Computed values

formula	method	closest atomic contact across the interface [Å]	interface dipole potential step ΔV [eV]
face-centered cubic Rh(110)/orthorhombic YAlO3(001)	r2SCAN+rVV10	2.01	-0.123
full-Heusler Co2MnGe(110)/orthorhombic Sc2Se3(001)	r2SCAN+rVV10	2.44	0.309